Within r2SCAN, the (101) surface of TaNiB2 [Pnma] (ending in 2 Ni over 2 B) is found to have a surface energy γ of 3.1 J m-2.
The (112) surface of MgNiCr4S8 [I-4m2] was studied in r2SCAN, where its surface energy γ equals 1.0 J m-2.
Within r2SCAN, the (101̄0) surface of FeAl₆Si₂ [P6̄2m, no. 189] (11.5 Å thick film) is found to have a surface energy γ of 0.8 J m-2.
Within r2SCAN, the (100) surface of ZrRh₂ [Pnma, no. 62] (8.3 Å thick film) (remark: doubtful: it includes the strain energy of another functional's geometry) is found to have a surface energy γ of 2.1 J m-2.
Within r2SCAN, the (110) surface of Ir5CoAl4 [P4/mmm] (4.2 Å film) (remark: doubtful) is found to have a surface energy γ of 2.3 J m-2.
The (130) surface of Zr₄GeN₂ [Cmcm, no. 63] (outermost layer Ge, subsurface Zr) was studied in r2SCAN, where its surface energy γ equals 1.5 J m-2.
The (211) surface of CoNi₆Ge [Fm3̄m, no. 225] was studied in r2SCAN, where its surface energy γ equals 2.3 J m-2.
Within r2SCAN+U, the (010) surface of MnSn₂NbO₈ [Cmmm, no. 65] (outermost layer 2 O, subsurface MnSn₂NbO₄) is found to have a surface energy γ of 1.1 J m-2.
The (011) surface of Zr₂Ti₁₉Al₃₉ [Pmm2, no. 25] was studied in r2SCAN, where its surface energy γ equals 1.9 J m-2.
Within r2SCAN+rVV10, the (120) surface of AgCuGa₂Te₂Se₂ [C2, no. 5] is found to have a surface energy γ of 0.5 J m-2.
The (011) surface of C₆H₄CuN₅ [P1̄, no. 2] (outermost layer a half layer of H, subsurface H) was studied in r2SCAN+rVV10, where its surface energy γ equals 0.1 J m-2.
Within r2SCAN+rVV10, the (101) surface of Ba3Hf2S7 [I4/mmm] (ending in half a plane of S over HfS, S and Ba) is found to have a surface energy γ of 0.8 J m-2.
The (100) surface of CaPd₃O₄ [Pm3̄n, no. 223] (outermost layer a half layer of CaPd₂, subsurface PdO₄) was studied in r2SCAN, where its surface energy γ equals 1.8 J m-2.
The (112) surface of Na₃CuO₂ [Ibam, no. 72] was studied in r2SCAN, where its surface energy γ equals 0.5 J m-2.
Within LDA+U, the (112̄0) surface of LiUO₃ [R3c, no. 161] (10.8 Å thick film) (remark: doubtful: it includes the strain energy of another functional's geometry) is found to have a surface energy γ of 1.3 J m-2.
Within r2SCAN+rVV10, the (113) surface of InAs2Te [P4/mmm] (remark: perhaps lowered by a distortion) is found to have a surface energy γ of 0.2 J m-2.